r2SCAN meta-GGA predicts that Ni2PtAl in #119 has an unscreened free-electron (Drude) plasma energy of 5.26 eV, a lowest of the three principal unscreened plasma energies of 4.63 eV, an energy of the lowest-lying plasmon of 18.68 eV, a plasmonic quality factor −ε1/ε2 at 633 nm of 0.34, an absorptance averaged over the solar spectrum in the opaque limit of 36 % and a luminous transmittance of a 10 nm thick film of 20 %.
r2SCAN meta-GGA predicts that NdAuAl in Pnma has an unscreened free-electron (Drude) plasma energy of 3.21 eV, a lowest of the three principal unscreened plasma energies of 2.83 eV, an energy of the lowest-lying plasmon of 13.07 eV, a plasmonic quality factor −ε1/ε2 at 633 nm of 0.20, an absorptance averaged over the solar spectrum in the opaque limit of 43 % and a luminous transmittance of a 10 nm thick film of 33 %.
r2SCAN meta-GGA predicts that Sr2Ir4Ge3Sb in #115 has an unscreened free-electron (Drude) plasma energy of 3.56 eV, a lowest of the three principal unscreened plasma energies of 2.02 eV, an energy of the lowest-lying plasmon of 14.96 eV, a plasmonic quality factor −ε1/ε2 at 633 nm of 0.37, an absorptance averaged over the solar spectrum in the opaque limit of 43 % and a luminous transmittance of a 10 nm thick film of 33 %.
r2SCAN meta-GGA predicts that Y4Ni3Ru in #123 has an unscreened free-electron (Drude) plasma energy of 4.76 eV, a lowest of the three principal unscreened plasma energies of 4.39 eV, an energy of the lowest-lying plasmon of 10.46 eV, a plasmonic quality factor −ε1/ε2 at 633 nm of 0.23, an absorptance averaged over the solar spectrum in the opaque limit of 41 % and a luminous transmittance of a 10 nm thick film of 35 %.
r2SCAN meta-GGA predicts that Sr2MgPt4In3 in #115 has an unscreened free-electron (Drude) plasma energy of 4.61 eV, a lowest of the three principal unscreened plasma energies of 3.88 eV, an energy of the lowest-lying plasmon of 10.73 eV, a plasmonic quality factor −ε1/ε2 at 633 nm of 0.81, an absorptance averaged over the solar spectrum in the opaque limit of 33 % and a luminous transmittance of a 10 nm thick film of 39 %.
r2SCAN meta-GGA predicts that Ta3W4Mo2 in #164 has an unscreened free-electron (Drude) plasma energy of 6.81 eV, a lowest of the three principal unscreened plasma energies of 6.45 eV, an energy of the lowest-lying plasmon of 15.26 eV, a plasmonic quality factor −ε1/ε2 at 633 nm of 0.15, an absorptance averaged over the solar spectrum in the opaque limit of 35 % and a luminous transmittance of a 10 nm thick film of 18 %.
r2SCAN meta-GGA predicts that Ca3Mg2Ag4 in #12 has an unscreened free-electron (Drude) plasma energy of 5.04 eV, a lowest of the three principal unscreened plasma energies of 3.93 eV, an energy of the lowest-lying plasmon of 4.14 eV, a width of the transparency window above the plasmon of 0.00 eV, a plasmonic quality factor −ε1/ε2 at 633 nm of 1.6 and an absorptance averaged over the solar spectrum in the opaque limit of 20 %.
r2SCAN meta-GGA predicts that Pd8ZnSb2 in C2/m has an unscreened free-electron (Drude) plasma energy of 4.56 eV, a lowest of the three principal unscreened plasma energies of 4.10 eV, a plasmonic quality factor −ε1/ε2 at 633 nm of 0.25, an absorptance averaged over the solar spectrum in the opaque limit of 38 %, a luminous transmittance of a 10 nm thick film of 27 % and a bandwidth of hyperbolic dispersion of 0.00 eV.
r2SCAN meta-GGA gives Hf2FeAu in P4/mmm an unscreened free-electron (Drude) plasma energy of 4.48 eV, a lowest of the three principal unscreened plasma energies of 2.68 eV, an energy of the lowest-lying plasmon of 14.16 eV, an absorptance averaged over the solar spectrum in the opaque limit of 43 %, a luminous transmittance of a 10 nm thick film of 32 % and a bandwidth of hyperbolic dispersion of 0.00 eV.
r2SCAN meta-GGA gives Zr12In3Al in #123 an unscreened free-electron (Drude) plasma energy of 3.38 eV, a lowest of the three principal unscreened plasma energies of 3.24 eV, an energy of the lowest-lying plasmon of 15.83 eV, a plasmonic quality factor −ε1/ε2 at 633 nm of 0.02, an absorptance averaged over the solar spectrum in the opaque limit of 38 % and a luminous transmittance of a 10 nm thick film of 20 %.
r2SCAN meta-GGA gives ZrNbAu in P4/nmm an unscreened free-electron (Drude) plasma energy of 4.63 eV, a lowest of the three principal unscreened plasma energies of 3.87 eV, an energy of the lowest-lying plasmon of 14.06 eV, an absorptance averaged over the solar spectrum in the opaque limit of 43 %, a luminous transmittance of a 10 nm thick film of 21 % and a bandwidth of hyperbolic dispersion of 0.00 eV.
r2SCAN meta-GGA gives Ca3Pt2As4 in #12 an unscreened free-electron (Drude) plasma energy of 3.41 eV, a lowest of the three principal unscreened plasma energies of 1.83 eV, an energy of the lowest-lying plasmon of 15.32 eV, an absorptance averaged over the solar spectrum in the opaque limit of 58 %, a luminous transmittance of a 10 nm thick film of 30 % and a bandwidth of hyperbolic dispersion of 0.41 eV.
r2SCAN meta-GGA predicts that SrCa2Ag2Al7 in #166 has an unscreened free-electron (Drude) plasma energy of 4.61 eV, a lowest of the three principal unscreened plasma energies of 3.32 eV, an energy of the lowest-lying plasmon of 12.57 eV, a plasmonic quality factor −ε1/ε2 at 633 nm of 0.33, an absorptance averaged over the solar spectrum in the opaque limit of 35 % and a luminous transmittance of a 10 nm thick film of 22 %.
r2SCAN meta-GGA gives La2NiIn in #123 an unscreened free-electron (Drude) plasma energy of 4.49 eV, a lowest of the three principal unscreened plasma energies of 4.33 eV, an energy of the lowest-lying plasmon of 11.48 eV, a plasmonic quality factor −ε1/ε2 at 633 nm of 0.11, an absorptance averaged over the solar spectrum in the opaque limit of 40 % and a luminous transmittance of a 10 nm thick film of 22 %.
r2SCAN meta-GGA gives V5Pt in #12 an unscreened free-electron (Drude) plasma energy of 4.67 eV, a lowest of the three principal unscreened plasma energies of 4.19 eV, an energy of the lowest-lying plasmon of 10.98 eV, a plasmonic quality factor −ε1/ε2 at 633 nm of 0.25, an absorptance averaged over the solar spectrum in the opaque limit of 35 % and a luminous transmittance of a 10 nm thick film of 18 %.
r2SCAN meta-GGA gives Ca2Rh2As in C2/c an unscreened free-electron (Drude) plasma energy of 2.25 eV, a lowest of the three principal unscreened plasma energies of 1.41 eV, an energy of the lowest-lying plasmon of 11.19 eV, a plasmonic quality factor −ε1/ε2 at 633 nm of 0.05, an absorptance averaged over the solar spectrum in the opaque limit of 49 % and a luminous transmittance of a 10 nm thick film of 32 %.